Computed values

At the r2SCAN level, NbInPb intermetallic (space group Cmcm) shows a lowest zone-center optical phonon frequency (negative if imaginary) of 46.76 cm⁻¹.
At the MACE-MPA-0+D3(BJ) (machine-learned potential) level, strontium tin titanium oxide (SrSn3Ti4O12) (space group Amm2) (pressure: 12 GPa) shows a mean atomic volume of 11.6 Å3/atom.
According to HSE06, the (111) facet of PdZn3 intermetallic (space group Pm-3m) (film 8.8 angstroms in thickness) has an average DOS within approximately ±0.2 eV of the Fermi level of 0.377 states/eV per atom.
According to rigid-ion Morse (force field), Zr3GeO8 (space group P-43m) has a lowest zone-center optical phonon frequency (negative if imaginary) of -60.38 cm⁻¹.
At the r2SCAN level, the (001) facet of strontium manganese germanide (SrMnGe) (space group P4/nmm) (terminated by Sr over Ge) shows an outward displacement of the outermost Sr atoms relative to the slab centre of 0.02 angstrom.
According to r2SCAN, hafnium aluminum carbide (Hf3Al3C) (space group Fd-3m) has a density of electronic states at ε_F of 0.66 per eV per atom.
According to r²SCAN+rVV10, MgBi2 intermetallic (space group C2/m) has a reflectance at a wavelength of 450 nm of 69 %, a reflectance at a wavelength of 550 nm of 67 %, a reflectance at a wavelength of 633 nm of 67 % and a reflectance at a wavelength of 650 nm of 67 %.
At the r²SCAN with HSE06 band edges level, a H interstitial defect in barium niobium oxide (BaNb2O4) (space group Pbcm) (Δμ at the growth limit of lowest defect ΔH_f) shows a defect formation energy ΔH_D,q (q = +1, E_F = E_V) of 1.67 eV, a defect formation energy ΔH_D,q (q = 0, E_F = E_V) of 1.39 eV and a defect formation energy ΔH_D,q (q = -1, E_F = E_V) of 1.43 eV.
At the r2SCAN level, BaLaPd10 intermetallic (space group Pmmm) shows a lightness (L*) of 80, a CIELAB red-green coordinate a* of 0.00, a b* coordinate in CIELAB colour space of 2 and a CIELAB chroma of 2.
At the r²SCAN with HSE06 band edges level, a Dy-for-Sr substitution in Sr7ZrB6O18 (space group R-3) (lattice site 3a (0 0 0), growth environment most favourable for its incorporation) (remark: further charges may be stable) shows a defect formation energy ΔH_D,q (q = +1, E_F = E_V) of -3.66 eV, a defect formation energy ΔH_D,q (q = 0, E_F = E_V) of 0.77 eV and a defect formation energy ΔH_D,q (q = -1, E_F = E_V) of 7.48 eV.
At the optB86b-vdW level, Zn2Sn2BiAsSb2 (space group P1) (remark: doubtful: it includes the strain energy of another functional's geometry) shows an E_f of -0.01 eV atom⁻¹.
At the MACE-MPA-0 (machine-learned potential) level, platinum ruthenium nickel silicide (Pt2RuNiSi4) (space group Pm) (remark: without LO-TO splitting) shows a highest phonon wavenumber at q = 0 (without LO–TO splitting) of 404 cm⁻¹.
According to DD-RSH-CAM, a Te vacancy in cadmium beryllium telluride (Cd3BeTe4) (space group I-42m) (remark: further charges may be stable) has a (2+/0) defect level above the top of the valence band of 0.93 eV, a (2+/0) defect level below the bottom of the conduction band of 1.48 eV, a (0/2-) defect level above the top of the valence band of 2.06 eV and a (0/2-) defect level below the bottom of the conduction band of 0.35 eV.
According to r²SCAN, against HSE06's band edges, a Cr-for-In substitution in In2Cu2SeS3 (space group C2) has an E_C − E_D of 0.52 eV and a depth of the deepest CTL from the closest band edge of 0.52 eV.
According to r2SCAN, Mn2Ni3Pt3 (space group Pmmm) has a plasma energy of 5.13 eV, a √⟨v_F²⟩ of 4.99 ×10⁵ m/s, an electrical resistivity times electron MFP of 10.8 ×10⁻¹⁶ Ω m², a lowest plasma frequency ω_p of 5.02 eV, a plasma frequency along the direction where it is highest of 5.26 eV and a ρ_0λ along the best axis of 10.1 ×10⁻¹⁶ Ω m².
At the r2SCAN level, Ca3Al2As4 (space group C2/c) shows an electron m* at 4° relative to the c axis of 0.56 m_0, an electron effective mass along the b axis of 1.3 m_0 and an electron effective mass at 4° from the normal to the bc plane of 1.5 m_0.
According to r2SCAN, BaCuO2Br (space group Cmcm) has a C11 of 96.4 GPa, a C12 of 29.7 GPa, a C13 of 38.3 GPa, a C22 of 40.6 GPa, a C23 of 28.3 GPa and a C33 of 150 GPa.
According to r2SCAN, CsCuF6 (space group R-3m) has a r2SCAN band gap before spin-orbit correction of 1.23 eV.
According to r2SCAN, Sr2Ir3ZnGa4 (space group P-4m2) has a reflectance at a wavelength of 450 nm of 56 %, a reflectance at a wavelength of 550 nm of 56 %, a reflectance at a wavelength of 633 nm of 58 % and a reflectance at a wavelength of 650 nm of 59 %.
According to r²SCAN+rVV10, TaSe2Br2 (space group P-1) has a computed VBM–CBM gap of 1.06 eV.
At the SevenNet-l3i5+D3(BJ) (machine-learned potential) level, Sr2HFCl2 (space group P-4m2) shows an E_f of -2.56 eV atom⁻¹.
According to r²SCAN-L, Be2C (space group Fm-3m) has a lattice parameter a of 4.322 angstrom. Experiment gives Be2C (Fm-3m) a = 4.339 Å (cubic).
According to r²SCAN+rVV10, copper ruthenium oxide (CuRuO4) (space group I41/a) (remark: has imaginary modes) has a frequency of the most unstable phonon mode of -94 cm⁻¹.
At the r²SCAN+rVV10 level, C32H24N2O8Rh2 (space group C2/m) shows a hydrostatic pressure coefficient of the energy gap of 112 meV/GPa, a computed band gap volume deformation potential of -0.70 eV, a computed V(∂E_g^dir/∂V) of -0.71 eV and a bulk modulus (K) of 6.2 GPa.